HSEsol gives Nb$_2$Cs$_3$AsSe$_{11}$ (space group Cc) a volume of the unit cell (68 atoms) of 2124 Å³ and a volume per atom of 31.23 Å³.

DFT (PBEsol) gives the barium tin titanium oxide Ba$_2$SnTiO$_6$ (space group Fm$\bar{3}$m) a volume of the unit cell of 534.7 Å³, a number of formula units Z of 4 and a volume per atom of 13.37 Å³.

DFT (PBEsol) gives LiHfPdIn intermetallic (space group F$\bar{4}$3m) a volume of the unit cell (Z = 4) of 266.4 Å³.

r2SCAN+rVV10 gives MgAgBi (space group F-43m) a volume of the unit cell (12 atoms) of 293.0 Å³.

r2SCAN meta-GGA predicts that Sr2MnCd2As2O2 (space group I4/mmm) has a volume of the unit cell (18 atoms) of 348.8 Å³.

PET-OMAD-S (machine-learned potential) gives the magnesium tantalum niobium oxide MgTaNbO$_6$ (space group P$\bar{4}$2$_1$m) a volume of the unit cell (Z = 2) of 205.0 Å³.

r2SCAN meta-GGA predicts that La2HfTiO7 (space group Imma) has a volume of the unit cell of 593.5 Å³, a number of atoms in the cell of 44 and a volume per atom of 13.49 Å³.

DFT (PBEsol) predicts that Ti$_2$N$_2$O (space group Cmc2$_1$) has a volume of the unit cell (20 atoms) of 325.4 Å³.

r2SCAN meta-GGA gives platinous iodide (space group Pmna) a volume of the unit cell of 3008 Å³, a number of formula units Z of 26 and a volume per atom of 38.57 Å³.

r2SCAN+D4 predicts that the indium gallium nitride InGaN$_2$ (space group Cm) has a volume of the unit cell of 212.1 Å³ and a number of formula units Z of 4.

DFT (PBEsol) gives cubic perovskite calcium zirconium trioxide a volume of the unit cell of 68.81 Å³ and a number of atoms in the cell of 5.

rVV10 predicts that the platinum telluride PtTe$_5$ (space group Cmmm) has a volume of the unit cell of 372.8 Å³ and a number of formula units Z of 2.

HSEsol gives KAgTe2 (space group P4/mbm) a volume of the unit cell of 264.2 Å³ and a number of formula units Z of 2.

HSE06+D3 predicts that demicheleite-(I) (bismuth thioiodide) (space group Pnma) has a volume of the unit cell (12 atoms) of 343.3 Å³.

r2SCAN meta-GGA predicts that Mg$_2$H$_{13}$B$_3$ (space group R32) has a volume of the unit cell (hexagonal axes) of 826.7 Å³ and a number of atoms in the cell of 54.

DFT (PBE) gives NdMg$_3$ intermetallic (space group P6$_3$/mmc) a volume of the unit cell of 426.1 Å³, a number of formula units Z of 4 and a volume per atom of 26.63 Å³.

r2SCAN meta-GGA gives Cd$_2$AsH (space group P4/mmm) a volume of the unit cell (4 atoms) of 73.30 Å³.

r2SCAN meta-GGA predicts that Ba2ScO4 (space group I4/mmm) has a volume of the unit cell of 232.5 Å³ and a number of formula units Z of 2.

r2SCAN+U+rVV10 gives Na2PbMnBr8 (space group P2/m) a volume of the unit cell (Z = 1) of 354.4 Å³.

r2SCAN+U predicts that the silver nickel iridium fluoride AgNiIrF$_6$ (space group P$\bar{3}$1c) has a volume of the unit cell of 255.2 Å³ and a number of formula units Z of 2.

r2SCAN meta-GGA gives the copper gallium thallium sulfide Cu$_2$GaTlS$_4$ (space group I$\bar{4}$2m) a volume of the unit cell of 325.4 Å³, a number of formula units Z of 2 and a volume per atom of 20.34 Å³.

MACE-MPA-0 (machine-learned potential) predicts that FeNi$_4$ intermetallic (space group C2/m) has a volume of the unit cell of 111.2 Å³ and a number of formula units Z of 2.

SCAN predicts that AgCuZnAl intermetallic (space group P4mm) has a volume of the unit cell (Z = 1) of 55.66 Å³.

PET-OMat-S (machine-learned potential) predicts that triniobium germanide (space group Pm$\bar{3}$m) has a volume of the unit cell (Z = 1) of 69.66 Å³.